crystal, symmetry, functional, remark, binding energy of the lowest direct exciton [eV], energy of the lowest bright exciton [eV], refractive index at 589 nm with excitons
rhombohedral LaFCl2, R3m, HSE06+BSE, doubtful, 1.419, 4.729, 1.879